formula	symmetry	theory	remark	result
InAlPSb	Pmm2	revPBE+D3(BJ)	-	cell volume V 106.3 Å³; number of atoms in the cell 4
Al2O3	R-3	CHGNet 0.3.0 (machine-learned potential)	-	cell volume V (hexagonal axes, Z = 6) 276.2 Å³
Sc<sub>3</sub>Fe<sub>2</sub>Mn<sub>6</sub>Ni	R-3m	PET-OMat-S (machine-learned potential)	-	cell volume V (hexagonal axes) 494.5 Å³; number of atoms in the cell 36
Ba<sub>2</sub>ZrPbO<sub>6</sub>	P4/mmm	vdW-DF2	-	cell volume V (10 atoms) 168.1 Å³; volume per atom 16.81 Å³
chromium tribromide (CrBr<sub>3</sub>)	R-3	r2SCAN+rVV10	-	cell volume V (hexagonal axes, Z = 6) 635.0 Å³; volume per atom 26.46 Å³
Al<sub>2</sub>S<sub>2</sub>ClBr	Cm	r2SCAN+D3(BJ)	-	cell volume V 300.1 Å³; number of formula units Z 2
CdMg<sub>4</sub>O<sub>5</sub>	I-4m2	r2SCAN meta-GGA	-	cell volume V (20 atoms) 253.0 Å³
Cs3AuIBr	P21/m	r2SCAN+rVV10	-	cell volume V (12 atoms) 608.2 Å³
Ba<sub>2</sub>SrCa<sub>3</sub>Mg<sub>6</sub>	C2/m	r2SCAN meta-GGA	-	cell volume V (Z = 2) 853.5 Å³
rock salt mercury sulfide	-	r2SCAN+D3(BJ)	-	cell volume V 165.9 Å³; number of formula units Z 4; volume per atom 20.74 Å³
NbMoInC	P-3m1	MS0	-	cell volume V 120.4 Å³; number of formula units Z 2; volume per atom 15.05 Å³
CaMn4Al8H	I4/mmm	r2SCAN meta-GGA	-	cell volume V 408.0 Å³; number of atoms in the cell 28; volume per atom 14.57 Å³
Ba<sub>2</sub>CrMoO<sub>6</sub>	I4/mmm	r2SCAN+U	-	cell volume V (20 atoms) 258.2 Å³
In<sub>2</sub>GaAlO<sub>6</sub>	P-1	r2SCAN meta-GGA	-	cell volume V (20 atoms) 241.0 Å³
Ba<sub>2</sub>ZrTeO<sub>6</sub>	Fm-3m	r2SCAN meta-GGA	-	cell volume V 619.6 Å³; number of atoms in the cell 40; volume per atom 15.49 Å³
NiNb2O6	Pbcn	r2SCAN+U	-	cell volume V 403.2 Å³; number of atoms in the cell 36
MgCd7O8	P3m1	r2SCANh	-	cell volume V 248.3 Å³; number of formula units Z 1
Ba2P	Fm-3m	HSE06 hybrid DFT	-	cell volume V (12 atoms) 450.5 Å³
K<sub>4</sub>ZnO<sub>2</sub>(O<sub>2</sub>)	C2/m	r2SCAN meta-GGA	-	cell volume V (Z = 4) 690.8 Å³
Sr<sub>2</sub>LaAlO<sub>5</sub>	C2	r2SCAN0	-	cell volume V (Z = 4) 504.0 Å³
Sc<sub>3</sub>Hf<sub>2</sub>TiIr<sub>6</sub>	Cmmm	r2SCAN meta-GGA	-	cell volume V 399.8 Å³; number of formula units Z 2
Rb<sub>2</sub>AuCl	P4/mmm	r2SCAN meta-GGA	-	cell volume V 131.0 Å³; number of atoms in the cell 4; volume per atom 32.75 Å³
Rh3Ga4	P4/mmm	BEEF-vdW	-	cell volume V 109.8 Å³; number of atoms in the cell 7
CsSnSb	Imm2	r2SCAN+rVV10	-	cell volume V (Z = 4) 484.9 Å³
SrCaCd<sub>4</sub>	Imm2	r2SCAN meta-GGA	-	cell volume V 331.3 Å³; number of atoms in the cell 12; volume per atom 27.61 Å³
BaSr<sub>2</sub>Hf<sub>3</sub>O<sub>9</sub>	P4/mmm	r2SCAN meta-GGA	-	cell volume V 212.5 Å³; number of formula units Z 1; volume per atom 14.17 Å³
MgSb<sub>2</sub>	P2<sub>1</sub>/m	PET-MAD-S 1.6 (machine-learned potential)	doubtful: it relaxed to a cell whose proportions differ from the given one's by over 8%	cell volume V (6 atoms) 182.3 Å³
LuRu2CP	Cmcm	r2SCAN meta-GGA	-	cell volume V 283.8 Å³; number of formula units Z 4; volume per atom 14.19 Å³
KUF<sub>4</sub>	Pnma	r2SCAN meta-GGA	-	cell volume V 376.3 Å³; number of atoms in the cell 24; volume per atom 15.68 Å³
TaNb<sub>3</sub>Ga<sub>2</sub>B<sub>2</sub>	Cm	PET-OMat-S (machine-learned potential)	-	cell volume V (16 atoms) 246.0 Å³
BeLa<sub>2</sub>Sb<sub>2</sub>S	P-6m2	GGA-PBE	-	cell volume V 209.1 Å³; number of formula units Z 1
Mg<sub>2</sub>YZn<sub>4</sub>	I4/mmm	r2SCAN meta-GGA	-	cell volume V (14 atoms) 254.6 Å³